Simulation summary

crystal & space group & theory & result \\
\hline
KCd2Zn2As3 & R-3m & vdW-DF-cx & cell volume (hexagonal axes, 24 atoms) 567.0 Å³ \\
ClO$_{2}$BF$_{4}$ & Cc & r²SCAN+rVV10 & unit-cell volume (32 atoms) 398.4 Å³ \\
rhombohedral V$_{2}$O$_{3}$ & - & PET-OMat-S (machine-learned potential) & volume of the unit cell (hexagonal axes) 321.8 Å³; number of formula units Z 6 \\
sodium cadmium iodide (NaCdI$_{3}$) & R$\bar{3}$ & DFT (LDA) & conventional cell volume (hexagonal axes, Z = 6) 1009 Å³; volume per atom 33.62 Å³ \\
Sn$_{2}$SO$_{5}$ & C2/m & MACE-MPA-0 (machine-learned potential) & unit cell volume (32 atoms) 502.0 Å³ \\
RbPrO2 & R-3m & r²SCANh & unit-cell volume (hexagonal axes, 12 atoms) 230.6 Å³; volume per atom 19.22 Å³ \\
tin zirconium selenide (Sn$_{2}$Zr$_{3}$Se$_{8}$) & C2/m & DFT-HSE06 & volume of the conventional unit cell 747.2 Å³; number of formula units Z 2 \\
body-centered cubic K & - & DFT (LDA) & volume of the conventional unit cell (2 atoms) 117.0 Å³ \\
Cd$_{2}$Pb$_{4}$TeSe$_{5}$ & C2 & PET-MAD-S 1.6 (machine-learned potential) & volume of the conventional unit cell 679.5 Å³; number of formula units Z 2 \\
K4OBrI & I4mm, tetragonal & DFT-r2SCAN & volume of the unit cell 463.1 Å³; number of formula units Z 2; volume per atom 33.08 Å³ \\
CoZrO4 & P2/c & DFT-r2SCAN & unit cell volume (Z = 2) 119.9 Å³; volume per atom 9.990 Å³ \\
Pb5Se2I6 & C2/m & rev-vdW-DF2 & volume of the conventional unit cell 967.8 Å³; number of atoms in the cell 26 \\